Computed values

ZrLuPSe (R3m, no. 160) (same cell size and shape as ScZrPSe) was studied in r²SCAN, where its resistivity from phonons at 300 K (in the basal plane) equals 37.71 μΩ cm, its resistivity from phonons at 300 K (along c) equals 103.4 μΩ cm, its electron-phonon coupling constant λ equals 0.219 and its electrons' mean free path at 300 K equals 9.276 nm.
AlZr2C MAX phase (P63/mmc, no. 194) was studied in PBEsol, where its resistivity from phonons at 300 K (in the basal plane) equals 14.40 μΩ cm, its resistivity from phonons at 300 K (along c) equals 61.16 μΩ cm, its electron-phonon coupling constant λ equals 0.241 and its electrons' mean free path at 300 K equals 10.20 nm.